Calculated properties

| crystal | symmetry | system | functional | result |
|---|---|---|---|---|
| Al3AsSb2 | Imm2 | - | PET-OMat-S (machine-learned potential) | ΔEf -0.24 eV atom⁻¹ |
| CaAlSiH | P3m1, trigonal | - | HSE06 | total magnetic moment per atom 0.00 Bohr magnetons per atom |
| MnB3 | C2/m, monoclinic | double counting: fixed, kelvin: 600 | PBEsol+DMFT at 600 K with a fixed double counting | relative DMFT spectral weight of the magnetic ions at the poorer gap edge (taken as 0 for no gap or a gap set by a wide band) 0.0 %; average long-lived magnetic moment of the Mn atoms from DMFT 0.1 μB |
| KMoF4 | P21/c, monoclinic | - | r2SCAN+U | crystallographic density Dx 3.73 g/cm3; decomposition energy ΔEd (compound minus competing phases) 0 meV per atom |